First-principles data

## HfW2RuO8 in Cmm2
PET-OMAD-S (machine-learned potential) results
unit cell volume (Z = 2): 272.3 Å³

## Ti2Si in P-62m, no. 189
MACE-MPA-0 (machine-learned potential) results
unit cell volume: 140.3 Å³
number of atoms in the cell: 9

## Cu2GaSbSe4 in I-42m, no. 121
PBEsol results
unit cell volume: 379.5 Å³
number of formula units Z: 2

## TaNbAsBi in Pc, no. 7
OFR2 results
unit cell volume (Z = 2): 159.5 Å³
volume per atom: 19.94 Å³

## Ga2NAs in P-4m2
PBE results
unit cell volume: 136.0 Å³
number of formula units Z: 2
volume per atom: 16.99 Å³

## RuO2 in P42/mnm
PBEsol results
unit cell volume (Z = 2): 61.67 Å³

## Mn2Fe3Pt3 in R3m, no. 160
PBEsol results
remark: doubtful: the run may have ended in a false, metastable or unconverged electronic or spin state
unit cell volume (hexagonal axes, 24 atoms): 322.8 Å³
volume per atom: 13.45 Å³

## MgRuIrGa in F-43m, no. 216
HSE06 results
unit cell volume: 223.7 Å³
number of atoms in the cell: 16
volume per atom: 13.98 Å³

## LaCo4Si4 in I4/m
r2SCAN results
unit cell volume: 256.1 Å³
number of atoms in the cell: 18
volume per atom: 14.23 Å³

## Ca2NiGaO5 in Ima2
r2SCAN results
unit cell volume (36 atoms): 423.0 Å³

## chromium gallium carbide (Cr2GaC) in P63/mmc, no. 194
r2SCAN results
unit cell volume: 94.88 Å³
number of atoms in the cell: 8

## KScHf2O6 in Pmm2, no. 25
PBEsol results
unit cell volume (Z = 1): 138.4 Å³